DFT results

Compound, Symmetry, Case, Theory, Remark, Result
Bi2IrSe4Cl, C2/m, -, r2SCAN+rVV10, -, normalized first moment of the occupied Se 4p projected density of states about the VBM -3.02 eV; electron occupation of the 3p subshell per chlorine atom 5.5; normalized first moment of the occupied Cl 3p projected density of states about the VBM -2.94 eV
Al5As4Sb, I-4, +2.25% uniaxial strain along [001], DFT-LDA, -, computed VBM–CBM gap 1.20 eV
orthorhombic Ba-Cd-Zn-Bi compound BaCdZnBi2, Cmc21, -, DFT (PBEsol), -, E_form -0.33 eV/atom
rhombohedral LiCa2AgBr6 (lithium calcium silver bromide), R3, -, r2SCAN+D4, without LO-TO splitting, maximum zone-center phonon frequency (no LO-TO splitting) 235 cm^-1
orthorhombic NaSn3P3 (sodium tin phosphide), Pmc21, -, r2SCAN+rVV10, -, energy above the hull (EAH) 16 meV/atom; E_coh 3.38 eV/atom; mass per unit volume 4.25 g/cc; formation enthalpy with spin-orbit coupling -0.211 eV/atom
orthorhombic CaGeSe2, Pmn21, -, r2SCAN+rVV10, -, bulk modulus B 50 GPa
monoclinic BiNbO4 (bismuth niobium oxide), Cm, -, DFT (PBEsol), doubtful, harmonic average of the effective mass of holes over crystal directions 1.873 m₀
hexagonal Nb-Ru-Pd compound NbRuPd, P63/mmc, -, DFT (r2SCAN), -, (ρλ)_c 9.969 10⁻¹⁶ Ω m²
tetragonal Rb3MnCl7 (rubidium manganese chloride), P4/mbm, -, r2SCAN+U+rVV10 shifted to the HSE06 gap, -, RI at 589 nm (polarization ⊥ c) 2.10; refractive index nc at 589 nm 2.31
tetragonal MgAs2 (magnesium arsenide), I4122, -, DFT (r2SCAN), -, E_form -0.42 eV/atom
tetragonal Th-Mg-Ga compound Th2MgGa2 (301) surface, P4/mbm, -, DFT (r2SCAN), -, workfunction 3.58 eV
Cd2Be2S3Se, Pmm2, -, PET-OMat-S (machine-learned potential), without LO-TO splitting, maximum zone-center phonon frequency (no LO-TO splitting) 544 cm^-1